Calculated properties

Compound & Space group & Theory & Result \\
\hline
La$_2$CrGa$_{10}$ & No. 139 & DFT-PBE & unit cell volume 523.9 Å³; number of formula units Z 2; volume per atom 20.15 Å³ \\
PtCu5 & C2/m & optPBE-vdW & unit cell volume 154.8 Å³; number of formula units Z 2; volume per atom 12.90 Å³ \\
MgIn$_2$ & No. 164 & DFT (r2SCAN) & cell volume 72.75 Å³; number of formula units Z 1; volume per atom 24.25 Å³ \\
K4CdO2F2 & I4/mmm & r2SCANh & conventional cell volume 361.1 Å³; number of atoms in the cell 18; volume per atom 20.06 Å³ \\
GeSi$_5$C$_6$ & No. 156 & DFT-PBE & unit cell volume 129.3 Å³; number of formula units Z 1 \\
MnFe2B & I-4 & DFT (r2SCAN) & volume of the conventional unit cell 326.7 Å³; number of formula units Z 8 \\
CsSnCO$_3$F & No. 187 & DFT-PBEsol & unit cell volume (Z = 1) 120.4 Å³ \\
CrHfF6 & I4/mmm & r2SCAN+U+rVV10 & unit cell volume (16 atoms) 274.1 Å³; volume per atom 17.13 Å³ \\
galena (PbS) & Fm-3m & DFT (r2SCAN) & volume of the unit cell (8 atoms) 213.3 Å³; volume per atom 26.66 Å³ \\
Ta$_3$N$_2$ & No. 193 & DFT (r2SCAN) & unit-cell volume (20 atoms) 246.6 Å³ \\
MgZn2-type BaMg$_2$ & - & DFT-PBE & cell volume 405.6 Å³; number of atoms in the cell 12 \\
NaYAsBr & No. 160 & DFT-PBE & unit cell volume (hexagonal axes) 335.4 Å³; number of atoms in the cell 12; volume per atom 27.95 Å³ \\
thorutite (thorium titanate) & - & DFT (r2SCAN) & conventional cell volume (18 atoms) 232.0 Å³ \\
RbKHgSb & No. 216 & MS-B86bl & unit cell volume (16 atoms) 577.1 Å³ \\
U$_2$Ta$_3$Si$_4$ & No. 14 & DFT-PBE & cell volume V (18 atoms) 319.5 Å³ \\
SrEu$_7$Er$_8$Te$_{16}$ & No. 166 & r2SCAN+rVV10 & cell volume V (hexagonal axes) 2942 Å³; number of formula units Z 3 \\
MnPtCo$_4$ & No. 65 & PET-OMat-S (machine-learned potential) & unit cell volume (12 atoms) 145.0 Å³; volume per atom 12.09 Å³ \\
ScCuSi & No. 63 & DFT (r2SCAN) & cell volume (Z = 4) 188.9 Å³ \\
alpha-quartz germanium oxide & - & DFT-PBE & conventional cell volume 129.6 Å³; number of atoms in the cell 9 \\
LiRbHgTe & No. 216 & DFT-PBEsol & conventional cell volume 487.2 Å³; number of formula units Z 4; volume per atom 30.45 Å³ \\
CaSn$_3$Se$_4$ & No. 221 & MACE-MPA-0+D3(BJ) (machine-learned potential) & volume of the conventional unit cell 211.5 Å³; number of atoms in the cell 8 \\
LaCu$_2$Al$_5$ & No. 71 & DFT (r2SCAN) & cell volume V (Z = 2) 280.5 Å³; volume per atom 17.53 Å³ \\
Ti$_{63}$Fe & No. 42 & DFT (r2SCAN) & volume of the unit cell 4408 Å³; number of formula units Z 4 \\
Y2Sn3Si2 & C2/m & PET-OMat-S (machine-learned potential) & unit cell volume (14 atoms) 330.3 Å³; volume per atom 23.59 Å³ \\